crystal	space group	case	theory	result
Cs2GeSbAs	P-1	temperature: 300	Boltzmann equation in r²SCAN+rVV10	isotropically averaged lattice contribution to the thermal conductivity at 300 K (vdW-corrected r2SCAN) 0.66 W m-1 K-1
LaSe2	P21/c	-	Boltzmann equation in r²SCAN+rVV10	isotropically averaged lattice contribution to the thermal conductivity at 300 K (vdW-corrected r2SCAN) 2.60 W m-1 K-1; lattice thermal conductivity along the least conductive direction at 300 K (BTE, r2SCAN) 2.32 W m-1 K-1; fraction of the phonon thermal conductivity carried by interband tunneling at 300 K (r2SCAN BTE) 6 %; mean fractional phonon linewidth at T = 300 K from r²SCAN Boltzmann transport calculations 1.3 %; lattice thermal conductivity anisotropy ratio κ_max/κ_min at 300 K (BTE, r2SCAN) 1.16